Al₂GeO (I4̄2d), negative charge carriers (e⁻)
functional: HSE06+SOC
Seebeck coefficient S at T = 600 K and doping concentration 1e+18 cm⁻³: 10 μV/K
Seebeck coefficient S at T = 600 K and doping concentration 1e+19 cm⁻³: 8 μV/K
Seebeck coefficient S at T = 600 K and doping concentration 1e+20 cm⁻³: -22 μV/K
Seebeck coefficient S at T = 600 K and doping concentration 1e+21 cm⁻³: -31 μV/K

SnIn₃ (Pm3̄m)
functional: DFT-r2SCAN
calculated energy gap: 0.00 eV
experiment: SnIn3 (I4/mmm): band gap 0 eV (a metal, no gap)

Ga₂B₂N₃As (R3m)
functional: PET-OMAD-S (machine-learned potential)
formation energy: -0.35 eV per atom

InAl4Sb5 (Imm2), Sb on Al's site, site 4d at 0 0.2 0.0, in the growth that favours it most
functional: r2SCAN+rVV10 with HSE06 band edges
remark: further charges may be stable
formation energy E_f of the defect with charge +2 for a Fermi level at the top of the valence band: 0.46 eV
formation energy E_f of the defect with charge +1 for a Fermi level at the top of the valence band: 0.78 eV
formation energy E_f of the defect with charge 0 for a Fermi level at the top of the valence band: 1.50 eV

Sc₃AsTe₃ (P6₃/m), at 600 K
functional: r2SCAN+rVV10
frequency at which the normalised accumulated lattice thermal conductivity for 100 nm crystallites reaches 50%: 47 cm-1
frequency at which the normalised accumulated lattice thermal conductivity for 100 nm crystallites reaches 90%: 115 cm-1

Pt5Cu2Ge (Pbam)
functional: DFT-r2SCAN
Fermi-level DOS projected onto Pt 5d orbitals (per eV per Pt atom): 0.68
Fermi-level DOS projected onto Cu 3d orbitals (per eV per Cu atom): 0.36
Fermi-level DOS projected onto Ge 4s orbitals (per eV per Ge atom): 0.071
Fermi-level DOS projected onto Ge 4p orbitals (per eV per Ge atom): 0.35

HgBeS₂ (R3m), (112̄0) slab, 5.6 Å film
functional: DFT-HSE06
surface energy γ: 0.17 J m⁻²

copper gallium telluride (CuGaTe₂) (I4/mcm)
functional: DFT-HSE06
remark: doubtful: it includes the strain energy of another functional's geometry
formation energy: -0.01 eV per atom
experiment: CuGaTe2 (I-42d): formation enthalpy -168.2 kJ/mol

AlPt₂ (Fm3̄m), (110) slab
functional: DFT-r2SCAN
surface energy γ: 1.86 J m⁻²

MnRuP4 (P2/m)
functional: DFT-PBEsol
lowest optical-branch frequency at the BZ center (negative for an imaginary mode): 172.9 cm-1

ordered Ga₀.₅Al₀.₅Sb (R3m)
functional: DFT-HSE06
calculated energy gap: 0.96 eV

CaCu2SiS4 (I-42m), on the lattice of SrCu2SiS4
functional: DFT-PBEsol
remark: without LO-TO splitting
highest Γ-point phonon frequency: 503 cm-1